Computed values

| crystal | symmetry | case | method | result |
|---|---|---|---|---|
| Zr3MnO | Pm-3m | - | PBEsol+SOC | density of states within about 0.2 eV of the Fermi energy 0.927 states/eV per atom; maximum spin magnetic moment on a single atom 3.354 μ_B; magnitude of the largest atomic orbital magnetic moment 0.007 μ_B |
| InPaO3 | R3m | NM calculation | HSE | computed E_gap 3.21 eV |
| Ni3InAs | Pmmn | - | r²SCAN | density of electronic states at εF 0.50 per eV per atom |
| KZnCrF6 | P-31c | - | r2SCAN+U shifted to the HSE06 gap | absorption threshold for vertical transitions at α = 1 μm⁻¹ 6.04 eV; computed energy difference ΔE (absorption onset minus band gap) 0.06 eV; absorption threshold for vertical transitions at α = 10 μm⁻¹ 8.37 eV; absorption coefficient at 589 nm from direct transitions 0.00 per μm; maximum theoretical PV efficiency for a 0.5-micrometer-thick absorber (direct absorption only) 0.0 % |
| α-In2Se3 monolayer (tetrahedral In down) contacted by Au(100) | - | - | r2SCAN+rVV10 | unrelaxed W_sep 0.553 J/m^2; interface distance d 2.73 angstrom; WF of the contact 5.14 eV; vacuum level shift on adding the 2D layer 0.613 eV |
| AgCrF4 | Cmmm | - | r2SCAN+U | mean atomic volume 14.2 Å³ per atom |
| CoPd2Ni6 | C2/m | - | BEEF-vdW | net magnetic moment μ 0.71 μ_B/atom |
| AlF3(01−12) (rhombohedral trifluoride type) with a Ta(110) overlayer | - | - | r2SCAN+rVV10 | interface spacing 1.62 angstrom |